DFT results

According to PET-OMat-S (machine-learned potential), Ti5RhPd4 (P4/mmm) has a volume of the unit cell (Z = 1) of 155.3 Å³. According to r2SCAN+U+rVV10, CrCo2I6 (Pnnm, orthorhombic) has a volume of the conventional unit cell (18 atoms) of 574.2 Å³ and a volume per atom of 31.90 Å³. According to MACE-MPA-0 (machine-learned potential), ZnCa4O5 (I4/m, tetragonal) has a cell volume (Z = 2) of 266.0 Å³ and a volume per atom of 13.30 Å³. According to vdW-DF, In2RhLi (Fm-3m, cubic) has a conventional cell volume (16 atoms) of 295.7 Å³ and a volume per atom of 18.48 Å³. According to PET-MAD-S 1.6 (machine-learned potential), gurimite (V2Ba3O8) has a volume of the conventional unit cell (hexagonal axes, 39 atoms) of 618.1 Å³. According to LDA, Pb4HgS5 (R-3m, rhombohedral) has a unit cell volume (hexagonal axes) of 725.8 Å³ and a number of atoms in the cell of 30. At the PBEsol level, Ru3Ir (P63/mmc, hexagonal) shows a cell volume V of 107.9 Å³ and a number of formula units Z of 2. At the PET-OMat-S (machine-learned potential) level, Zn3Hg2SeTe4 (Imm2, orthorhombic) shows a conventional cell volume of 622.6 Å³ and a number of atoms in the cell of 20. According to rVV10, In3GaSe3S (Pmc21) has a unit-cell volume of 459.7 Å³ and a number of formula units Z of 2. At the PBEsol level, Ga3NiRh2Zr3 (P-62m, hexagonal) shows a unit cell volume of 145.1 Å³, a number of atoms in the cell of 9 and a volume per atom of 16.12 Å³. According to PET-OMat-S (machine-learned potential), Ni4MgSb (F-43m, cubic) has a cell volume (24 atoms) of 326.2 Å³. According to PET-OMAD-S (machine-learned potential), Al2NbTi (P4/mmm, tetragonal) has a unit-cell volume (4 atoms) of 64.20 Å³ and a volume per atom of 16.05 Å³. According to EAM (force field), AlCo3 (Fm-3m, cubic) has a conventional cell volume (Z = 4) of 192.7 Å³. According to revPBE+D3, B1 ScN has a unit-cell volume of 88.56 Å³ and a number of atoms in the cell of 8. According to BEEF-vdW, V2Te3 (R-3) (remark: not the ground state) has a volume of the conventional unit cell (hexagonal axes) of 769.1 Å³, a number of formula units Z of 6 and a volume per atom of 25.64 Å³. According to PBEsol, Sn3Pb (Pm-3m) has a unit-cell volume (4 atoms) of 109.5 Å³.